Calculated properties

At the r²SCAN level, orthorhombic Y-Pa-Ir compound YPaIr [Pnma] shows a G of 41 GPa and a modulus of elasticity in tension of 109 GPa.
At the r²SCAN level, tetragonal Ge$_{2}$Sb$_{2}$TiZr [P4mm] shows a G of 82.1 GPa, a modulus of elasticity in tension of 196 GPa, a Poisson's ratio of 0.19, a mass per unit volume of 7.30 g/cm3, a bulk modulus under hydrostatic loading of 106 GPa and an A^U of 0.12.
According to r2SCAN+U, Ni2SiO4 [Fd-3m] has a G of 110 GPa and a modulus of elasticity in tension of 283 GPa. In the lab, it shows a shear modulus of 106 GPa (spinel, single crystal, 298 K).
At the r²SCAN level, orthorhombic Sr-Zn-Ga compound SrZnGa [Imm2] shows a G of 30.8 GPa, a modulus of elasticity in tension of 74.9 GPa, a Poisson's ratio of 0.22, a mass per unit volume of 5.24 g/cm3, a bulk modulus under hydrostatic loading of 43.4 GPa and an A^U of 0.38.
At the r²SCAN level, monoclinic Na$_{2}$O$_{6}$Si$_{2}$Zn [C2/c] shows a G of 34 GPa and a modulus of elasticity in tension of 88 GPa.
According to r²SCAN, orthorhombic Sc-Ga-Al compound Sc$_{2}$Ga$_{2}$Al [Fdd2] has a G of 54.5 GPa, a modulus of elasticity in tension of 135 GPa, a Poisson's ratio of 0.24, a mass per unit volume of 4.58 g/cm3, a bulk modulus under hydrostatic loading of 87.4 GPa and an A^U of 0.12.
According to r2SCAN+rVV10, triclinic C$_{3}$H$_{6}$N$_{8}$Na$_{2}$O$_{4}$ [P$\bar{1}$] has a G of 9.6 GPa, a modulus of elasticity in tension of 25.8 GPa, a Poisson's ratio of 0.34, a mass per unit volume of 1.86 g/cm3, a bulk modulus under hydrostatic loading of 20.0 GPa and an A^U of 6.0.
At the r2SCAN+U level, orthorhombic ZnWO$_{3}$ (zinc tungsten oxide) [Fddd] shows a G of 63 GPa and a modulus of elasticity in tension of 170 GPa.
According to r²SCAN, tetragonal La-Ti-Ir compound LaTiIr [P4/nmm] has a G of 17.5 GPa, a modulus of elasticity in tension of 49.8 GPa, a Poisson's ratio of 0.42, a mass per unit volume of 9.40 g/cm3, a bulk modulus under hydrostatic loading of 102 GPa and an A^U of 1.6.
At the r²SCAN level, tetragonal V-Rh-Pt compound VRhPt$_{2}$ [P4/mmm] shows a G of 133 GPa, a modulus of elasticity in tension of 340 GPa, a Poisson's ratio of 0.28, a mass per unit volume of 15.8 g/cm3, a bulk modulus under hydrostatic loading of 255 GPa and an A^U of 0.32.
According to r²SCAN, tetragonal V-Au-Zn compound VAu$_{2}$Zn [P4/mmm] has a G of 48.0 GPa, a modulus of elasticity in tension of 129 GPa, a Poisson's ratio of 0.34, a mass per unit volume of 13.3 g/cm3, a bulk modulus under hydrostatic loading of 138 GPa and an A^U of 1.1.
At the r²SCAN level, La3Ni2Ga2 [Pbcm] shows a G of 27.3 GPa, a modulus of elasticity in tension of 72.0 GPa, a Poisson's ratio of 0.32, a mass per unit volume of 7.14 g/cm3, a bulk modulus under hydrostatic loading of 65.6 GPa and an A^U of 0.16.
According to r²SCAN, Be4Al7BO16 [P1] has a G of 154 GPa and a modulus of elasticity in tension of 378 GPa.
According to r²SCAN, Zr4VGa3 [I4/mcm] has a G of 60.3 GPa, a modulus of elasticity in tension of 154 GPa, a Poisson's ratio of 0.27, a mass per unit volume of 6.85 g/cm3, a bulk modulus under hydrostatic loading of 112 GPa and an A^U of 0.52.
At the r²SCAN level, tetragonal Ta-Mo compound Ta$_{8}$Mo [I4/mmm] shows a G of 70.8 GPa, a modulus of elasticity in tension of 191 GPa, a Poisson's ratio of 0.35, a mass per unit volume of 16.1 g/cm3, a bulk modulus under hydrostatic loading of 210 GPa and an A^U of 0.01.
At the r2SCAN+rVV10 level, monoclinic La$_{4}$IrPtSe$_{2}$ (lanthanum iridium platinum selenide) [P2/m] shows a G of 28.4 GPa, a modulus of elasticity in tension of 75.6 GPa, a Poisson's ratio of 0.33, a mass per unit volume of 8.21 g/cm3, a bulk modulus under hydrostatic loading of 73.5 GPa and an A^U of 0.63.